Calculated properties

Ruddlesden–Popper Sn2Ba3O7(112) surface, terminated by Ba (out of BaO) over O (out of BaO) and 2 O | r2SCAN | surface energy γ: 1.4 J m-2
AgNCO (Cmcm, no. 63), (100) biaxial strain, ε = +1% | HSE06+D3 (remark: doubtful: it relaxed to a cell whose proportions differ from the given one's by over 8%) | lowest zone-center optical phonon frequency (negative if imaginary): 14.61 1/cm
Li2CaSiO4 (I-42m) | r2SCAN | Ca quadrupolar coupling constant CQ (absolute value): 1.12 MHz | Ca NQR frequency ν_NQR (highest line): 0.239 MHz | main component Vzz of the EFG tensor at Si: 0.52 ×10²¹ V/m² | Si quadrupolar asymmetry parameter ηQ: 0.00 | main component Vzz of the EFG tensor at O: 3.58 ×10²¹ V/m² | O quadrupolar asymmetry parameter ηQ: 0.46
Cu3POSe3 (Cm, no. 8), Br on the Se site (Br_Se), 4b site (0.03, 0.26, 0.84), under growth conditions most favorable to the defect | r2SCAN with HSE06 band edges | defect formation energy of the +1 charge state for EF at the valence band edge: 1.30 eV | defect formation energy of the -1 charge state for EF at the valence band edge: 1.64 eV
VY3O6 (Cmc2_1, no. 36) | HSE06 | largest absolute integrated magnetization in any V atomic sphere: 1.42 μ_B
hexagonal Tb(10-10)/tetragonal SrWO4(001) stack | r2SCAN+rVV10 | shortest interatomic distance across the interface: 2.21 angstrom | interface dipole potential: 0.43 eV
NiCa2Si3(134) surface (Fddd, no. 70), non-spin-polarized | r2SCAN | work function φ: 3.7 eV
RhBi3 (Im-3) | r2SCAN+rVV10 | ε2^inter(3 eV): 15 | ε2^inter(5 eV): 6.2
In2Ca2S5, 2D sheet, bilayer, parallel stacking, S over In | r2SCAN+D3(BJ) | EA: 4.7 eV
Zr3S4Te2 (P3m1, no. 156), neutral vacant Zr site (Vac_Zr) (site 2 of 3), 36-atom supercell, elemental reference states | SevenNet-l3i5 (machine-learned potential) (remark: doubtful: it includes the strain energy of another functional's geometry) | E_f: 4.4 eV
Cu(111) on HfO2(110) (polar orthorhombic hafnia structure) | r2SCAN+rVV10 (remark: this method failed a lab check: a work of adhesion's change between two substrates) | work of separation: 1.30 J m-2 | W_adh (upper limit 2 × metal surface energy): 1.30 J m-2 | wetting angle θ: 107 deg
PdRh4La2Sb3 (P-4m2, no. 115) | r2SCAN (remark: metallic, and in good metals electrons carry most of the heat) | Pugh's ductility index (B/G): 4.23 | speed of longitudinal sound waves: 4.27 km/s | transverse acoustic velocity: 1.81 km/s | average sound velocity: 2.05 km/s | Debye temperature (ΘD): 221 K | κL,min: 0.58 W m⁻¹ K⁻¹
La2O2Te (lanthanum oxytelluride) (P-3m1, no. 164) | PBEsol | lowest zone-center optical phonon frequency (negative if imaginary): 101.3 1/cm
BiNbO4 (bismuth niobate) (C2, no. 5) | r2SCAN | main component Vzz of the EFG tensor at Bi: 42.4 ×10²¹ V/m² | Bi quadrupolar asymmetry parameter ηQ: 0.91 | Bi quadrupolar coupling constant CQ (absolute value): 433 MHz | Bi NQR frequency ν_NQR (highest line): 67.1 MHz | main component Vzz of the EFG tensor at Nb: -14.7 ×10²¹ V/m² | Nb quadrupolar asymmetry parameter ηQ: 0.33
Ta4V2Si5 (Ibam) | r2SCAN | V–Si nearest-neighbor distance: 2.47 angstrom | nearest-neighbour spacing d(Si–Si): 2.48 angstrom | Ta–Si nearest-neighbor distance: 2.50 angstrom
NbW2 (Cmcm, no. 63), (100) biaxial strain, ε = -1.2% | r2SCAN | lowest zone-center optical phonon frequency (negative if imaginary): 123.3 1/cm